ScNaRb2At6 (Fm-3m) | HSE06 | theoretical bandgap 2.9 eV
Ni3PtFe3Mn (Imm2) | r²SCAN | net magnetization 1.9 μB per atom
Al3Mn4Ti2(02-23) (P-3m1) | r²SCAN | specific surface energy 1.7 J m-2
La5Pt2Bi (I4/mcm) | r²SCAN | EFG asymmetry parameter η at the Bi site 0.00